monoclinic ThNa$_2$K$_2$O$_4$ [No. 12] by r2SCAN => mean Bader charge on potassium atoms 0.81 e, mean Bader charge on sodium atoms 0.84 e, mean Bader charge on thorium atoms 2.61 e, mean Bader charge on oxygen atoms -1.47 e
infinite-layer NiLaO$_2$, biaxially strained by -3% in the (100) plane by WC => lowest zone-centre optic mode frequency (negative when imaginary) 102.9 cm⁻¹
SiGe(110)/Si(100), fit 3 by r²SCAN+rVV10 => minimum distance across the interface d$_{min}$ 2.32 Å
hexagonal Ag$_5$KS$_3$ [No. 190], Ba$_\text{K}$, 2a (0, 0, 0) by r²SCAN with HSE06 band edges => (+/0) defect level above the top of the valence band 1.18 eV, donor ionization energy (+/0) 0.03 eV
MgZn5Se6 [P3m1] by r²SCAN0 => calculated bandgap energy 3.6 eV
In2MnTeO8 [Cmmm] by r²SCAN+rVV10 (remark: doubtful) => harmonic average of the effective mass of holes over crystal directions 5.255 m0
3C-SiC [No. 216], Sc$_\text{Si}$ by DD-RSH-CAM (remark: further charges may be stable) => zero-phonon line for electron capture in charge state 0 1.67 eV, reorganisation energy λ for electron capture by a centre of charge 0 0.49 eV, average phonon energy for electron capture in charge state 0 77 meV, lower limit on the Huang–Rhys factor for electron capture by a center of charge 0 6.4, classical electron capture barrier ΔE$_b$ (initial charge 0) 0.71 eV, peak photon energy emitted if electron capture by the 0 charge state is radiative 1.18 eV
Ni2HfO5 [P21/c] by r²SCAN+U => E$_f$ -2.0 eV atom⁻¹